## NaCr(CO3)2 [R-3]
r²SCAN+U results
average volume per atom: 10.2 Å3/atom

## Bi2NiZrO6 [P21/c]
r²SCAN+U results
B/G: 2.42
longitudinal wave velocity: 5.32 km s⁻¹
transverse elastic wave velocity vt: 2.75 km s⁻¹
Debye sound velocity vD: 3.08 km s⁻¹
θD: 390 K
amorphous limit of the lattice thermal conductivity: 1.1 W/(m K)